Simulation summary

ordered Mg0.4Cd0.6Se [Cmc2_1, orthorhombic], temperature: 300 / r2SCAN / lattice contribution to the c-axis thermal conductivity at 300 K from Boltzmann transport theory at the r2SCAN level 4.49 W/(m·K)
PtSe [P42/mmc], temperature: 300 / r2SCAN / lattice contribution to the c-axis thermal conductivity at 300 K from Boltzmann transport theory at the r2SCAN level 34.37 W/(m·K) / increase in κL from natural abundance to isotopically pure at 300 K in r2SCAN 2.7 %
Al2C2Ca [P-3m1, trigonal], temperature: 300 / r2SCAN / lattice contribution to the c-axis thermal conductivity at 300 K from Boltzmann transport theory at the r2SCAN level 19.19 W/(m·K)
CdGa4As4S [Cm], temperature: 300 / r2SCAN+rVV10 / lattice contribution to the c-axis thermal conductivity at 300 K from Boltzmann transport theory at the r2SCAN level 10.99 W/(m·K)